Calculated properties

Q: What does DFT (LDA) give for Y2HTe2 in P-6m2?
A: The magnetic moment is 0.0 μB per atom.